First-principles data

VFe2Rh in I4/mmm by PBEsol (remark: doubtful) -> elastic tensor component C12 199.0 GPa, elastic tensor component C13 127.1 GPa, elastic tensor component C33 251.2 GPa, elastic tensor component C44 158.3 GPa, highest spin magnetic moment among all atomic sites 1.294 μ_B, VRH Poisson's ratio 0.255
VCo2Si in Fm-3m by PBEsol -> elastic tensor component C12 219.3 GPa, elastic tensor component C44 141.3 GPa, highest spin magnetic moment among all atomic sites 0.997 μ_B, VRH Poisson's ratio 0.356